Calculated properties

Task: estimate the HSE12s result for Ga4AlP2Bi3 in #8.
Answer: cell volume V 532.5 Å³ and number of formula units Z 2

Q: What does PET-OMat-S (machine-learned potential) give for TlBiSe2 in #160?
A: The cell volume V (hexagonal axes, 12 atoms) is 373.3 Å³.

Q: What does SevenNet-0 (machine-learned potential) give for LiSnN in #186?
A: The cell volume V is 97.97 Å³, the number of atoms in the cell is 6 and the volume per atom is 16.33 Å³.

Task: estimate the r²SCAN+rVV10 result for Bi2PtO6 in #136.
Answer: cell volume V (Z = 2) 246.1 Å³

Task: estimate the r²SCAN+D3(BJ) result for NbCl4 in #12.
Answer: cell volume V 484.6 Å³, number of atoms in the cell 20 and volume per atom 24.23 Å³

Task: estimate the MS-PBEl result for Mg2CdZnSe4 in #160.
Answer: cell volume V (hexagonal axes) 638.6 Å³, number of atoms in the cell 24 and volume per atom 26.61 Å³

Q: What does DFT-r2SCAN give for Ca2NBr in R-3m?
A: The cell volume V (hexagonal axes, 12 atoms) is 244.1 Å³.

Task: estimate the r²SCAN+SOC result for BaPdAlGa in R3m.
Answer: cell volume V (hexagonal axes, Z = 3) 304.8 Å³

Task: estimate the PET-OMAD-S (machine-learned potential) result for CuAu-I ordered InGaAs2 in #115.
Answer: cell volume V (4 atoms) 101.7 Å³ and volume per atom 25.42 Å³

Q: What does DFT-r2SCAN give for Mg3Ga2O4 in #164?
A: The cell volume V (9 atoms) is 104.8 Å³ and the volume per atom is 11.64 Å³.

Task: estimate the SevenNet-l3i5 (machine-learned potential) result for TiNiC in #189.
Answer: cell volume V (Z = 3) 89.68 Å³

Q: What does DFT-HSE06 give for BaSrRhGe in #160?
A: The cell volume V (hexagonal axes) is 421.0 Å³, the number of atoms in the cell is 12 and the volume per atom is 35.08 Å³.

Task: estimate the DFT-r2SCAN result for TlInTe2 in #119.
Answer: cell volume V (Z = 2) 286.0 Å³

Task: estimate the DFT-HSE06 result for Zn6S2Te3Se in #1.
Answer: cell volume V (12 atoms) 296.4 Å³

Q: What does DFT-HSE06 give for CsCoFeO4 in #82?
A: The cell volume V is 278.5 Å³ and the number of atoms in the cell is 14.

Q: What does r²SCAN+rVV10 give for K8FeSb7S16 in #5?
A: The cell volume V is 1811 Å³ and the number of atoms in the cell is 64.

Task: estimate the r²SCAN+rVV10 result for MgAlCrS4 in #74.
Answer: cell volume V (Z = 4) 522.8 Å³ and volume per atom 18.67 Å³

Task: estimate the r²SCAN-L result for GaAl2InPAs3 in Pm.
Answer: cell volume V (8 atoms) 188.0 Å³

Task: estimate the DFT-PBEsol result for Ba4CuAu3 in #187.
Answer: cell volume V 302.7 Å³ and number of formula units Z 1

Task: estimate the MACE-MPA-0 (machine-learned potential) result for Sr2RhO2S2 in #139.
Answer: cell volume V (14 atoms) 266.1 Å³

Q: What does DFT (LDA) give for BN in #187?
A: The cell volume V (4 atoms) is 34.61 Å³.

Q: What does PET-OMat-S (machine-learned potential) give for AuCu2AsSe4 in #111?
A: The cell volume V (8 atoms) is 188.7 Å³ and the volume per atom is 23.59 Å³.

Q: What does SevenNet-l3i5 (machine-learned potential) give for SnSi9 in #119?
A: The cell volume V (20 atoms) is 435.5 Å³.

Task: estimate the DFT-r2SCAN result for Ti3ZnAl in #65.
Answer: cell volume V 321.4 Å³ and number of atoms in the cell 20

Q: What does PET-MAD-S 1.6 (machine-learned potential) give for defect pyrochlore CsW2O6?
A: The cell volume V is 1099 Å³ and the number of formula units Z is 8.

Q: What does DFT-r2SCAN give for SrCaF2 in #166?
A: The cell volume V (hexagonal axes, 12 atoms) is 276.3 Å³.

Task: estimate the r²SCAN+rVV10 result for Ba2In2Sb3 in C2/m.
Answer: cell volume V (28 atoms) 994.8 Å³

Task: estimate the r²SCAN+rVV10 result for B2NP in #164.
Answer: cell volume V 30.97 Å³ and number of atoms in the cell 4

Q: What does DFT-r2SCAN give for TaWNi2B2 in #31?
A: The cell volume V (Z = 2) is 126.1 Å³ and the volume per atom is 10.51 Å³.

Task: estimate the DFT-PBEsol result for ZrGeO4 in #65.
Answer: cell volume V 133.2 Å³ and number of formula units Z 2

Q: What does DFT-r2SCAN give for PdCu6Zn in #123?
A: The cell volume V is 97.22 Å³, the number of atoms in the cell is 8 and the volume per atom is 12.15 Å³.

Q: What does DFT-r2SCAN give for Hf2ZrC2 in #166?
A: The cell volume V (hexagonal axes) is 228.0 Å³, the number of formula units Z is 3 and the volume per atom is 15.20 Å³.